DFT results

formula, symmetry, functional, ρλ product along the least favorable axis [×10⁻¹⁶ Ω m²], current spin polarization [%]
Ca₃LaMg₄, "P4/mmm, no. 123", DFT (r2SCAN), 23.3, -6